Simulation summary

Formula, Space group, Method, Formation energy [eV/atom]
monoclinic Ca2InSbO6, C2/m, DFT (r2SCAN), -2.4